Computed values

[GGA-PBEsol] Fe3Si in Fm-3m, +2.4% uniaxial strain along [001], other dimensions held: average nearest-neighbour interatomic distance = 2.413 Å, shortest Fe–neighbor distance in the first coordination shell = 2.413 Å, distance from Fe to its farthest first-shell neighbor = 2.413 Å